DFT results

WCoRu (space group Ima2, No. 46) by r²SCAN → nearest neighbours (Co–Co) 2.33 Å, nearest neighbours (W–Ru) 2.47 Å
Y2VPd9 (space group P4/mmm, No. 123) by r²SCAN → nearest neighbours (Pd–Pd) 2.71 Å, nearest neighbours (V–Pd) 2.71 Å, nearest neighbours (Y–Pd) 2.85 Å
CsTl5O8 (space group C2/m, No. 12) by r²SCAN → nearest neighbours (Tl–O) 2.12 Å, nearest neighbours (Cs–O) 3.09 Å
Li3Y2BiSe6 (space group C2/m, No. 12) by r²SCAN → nearest neighbours (Li–Se) 2.81 Å, nearest neighbours (Y–Se) 2.86 Å, nearest neighbours (Bi–Se) 2.92 Å
Ba2LaSbO6 (space group R-3, No. 148) by r²SCAN → nearest neighbours (Sb–O) 2.00 Å, nearest neighbours (La–O) 2.37 Å, nearest neighbours (Ba–O) 2.78 Å
Ta4Nb2Ga3C3 (space group C2/c, No. 15) by r²SCAN → nearest neighbours (Ta–C) 2.17 Å, nearest neighbours (Nb–C) 2.19 Å, nearest neighbours (Ta–Ga) 2.81 Å
RuRhAl2 (space group P4/mmm, No. 123) by r²SCAN → nearest neighbours (Ru–Al) 2.56 Å, nearest neighbours (Rh–Al) 2.60 Å
CuMgO2 (space group I41/amd, No. 141) by r2SCAN+U → nearest neighbours (Cu–O) 1.98 Å, nearest neighbours (Mg–O) 2.08 Å
spinel Cu2GeO4 by r²SCAN → nearest neighbours (Ge–O) 1.77 Å, nearest neighbours (Cu–O) 1.94 Å
Sc2(SeO3)3 (scandium(III) selenite) (space group P63/m, No. 176) by r²SCAN → nearest neighbours (Se–O) 1.68 Å, nearest neighbours (Sc–O) 2.02 Å
Sr3SiAs4 (space group Pnma, No. 62) by r2SCAN+rVV10 → nearest neighbours (Si–As) 2.28 Å, nearest neighbours (Sr–As) 3.02 Å
Rb2BaPa2O7 (space group I4/mmm, No. 139) by r²SCAN → nearest neighbours (Pa–O) 2.01 Å, nearest neighbours (Rb–O) 2.82 Å, nearest neighbours (Ba–O) 2.96 Å
Ti2CoIrAs2 (space group Pm) by r²SCAN → nearest neighbours (Co–As) 2.39 Å, nearest neighbours (Ti–Co) 2.39 Å, nearest neighbours (Ti–Ir) 2.51 Å
Y2AgZn2 (space group C2/m, No. 12) by r²SCAN → nearest neighbours (Zn–Zn) 2.48 Å, nearest neighbours (Ag–Zn) 2.62 Å, nearest neighbours (Y–Zn) 2.92 Å, nearest neighbours (Y–Ag) 3.00 Å
Ti3Al (trititanium aluminide) (space group Pmmn, No. 59) by r²SCAN → nearest neighbours (Ti–Ti) 2.77 Å, nearest neighbours (Ti–Al) 2.80 Å
ScCrNbO6 (space group P-31c, No. 163) by r2SCAN+U → nearest neighbours (Cr–O) 1.92 Å, nearest neighbours (Nb–O) 1.98 Å, nearest neighbours (Sc–O) 2.14 Å
Ru4Al3Ge (space group Pmmm) by r²SCAN → nearest neighbours (Ru–Al) 2.54 Å, nearest neighbours (Ru–Ge) 2.54 Å
Dy6FeTe2 (space group P-62m, No. 189) by r2SCAN+rVV10 → nearest neighbours (Dy–Fe) 2.80 Å, nearest neighbours (Dy–Te) 3.22 Å
Cs2PaSI5 (space group I4mm) by r2SCAN+rVV10 → nearest neighbours (Pa–S) 2.39 Å, nearest neighbours (Pa–I) 3.01 Å, nearest neighbours (Cs–I) 4.08 Å
Yb2MgSi2 (space group P4/mbm, No. 127) by r²SCAN → nearest neighbours (Si–Si) 2.37 Å, nearest neighbours (Mg–Si) 2.86 Å, nearest neighbours (Yb–Si) 2.98 Å
Ir5Pt (space group Cmmm, No. 65) by r²SCAN → nearest neighbours (Ir–Ir) 2.66 Å, nearest neighbours (Ir–Pt) 2.73 Å
BaAuZn (space group Immm, No. 71) by r²SCAN → nearest neighbours (Zn–Zn) 2.62 Å, nearest neighbours (Au–Zn) 2.63 Å, nearest neighbours (Ba–Au) 3.48 Å
C13H24ClNO (space group P-1, No. 2) by r2SCAN+rVV10 → nearest neighbours (H–O) 0.98 Å, nearest neighbours (C–H) 1.08 Å, nearest neighbours (C–C) 1.39 Å, nearest neighbours (C–N) 1.51 Å, nearest neighbours (H–Cl) 2.17 Å
SiO2 (silicon(IV) oxide) (space group C2221, No. 20) by r²SCAN → nearest neighbours (Si–O) 1.60 Å